orthorhombic BaBi$_{2}$O$_{6}$ (space group Fddd) / MACE-MPA-0 (machine-learned potential) (remark: without LO-TO splitting) / highest zone-center phonon: 570 cm-1